DFT results

formula; space group; functional; result
yttrium disilicate; No. 14; r2SCAN; volume of the conventional unit cell (Z = 4) 506.4 Å³
BaPbSn2O6; Amm2; PET-OMAD-S+D3(BJ) (machine-learned potential); volume of the conventional unit cell (20 atoms) 272.5 Å³
Tl3Ho2ScS6; No. 12; r2SCAN+rVV10; "volume of the conventional unit cell 589.0 Å³; number of atoms in the cell 24"
Li4MoO5; No. 79; r2SCAN; "volume of the conventional unit cell (20 atoms) 177.0 Å³; volume per atom 8.850 Å³"
OsPdP; No. 216; r2SCAN-L; "volume of the conventional unit cell 176.9 Å³; number of atoms in the cell 12"
I-gold(I) bromide; No. 141; PBE+D3(BJ); volume of the conventional unit cell (Z = 8) 450.5 Å³
BiInF6; R-3; r2SCAN+rVV10; "volume of the conventional unit cell (hexagonal axes) 375.4 Å³; number of formula units Z 3; volume per atom 15.64 Å³"
ordered CdS0.5Te0.25Se0.25; No. 6; PBEsol; "volume of the conventional unit cell (8 atoms) 222.1 Å³; volume per atom 27.76 Å³"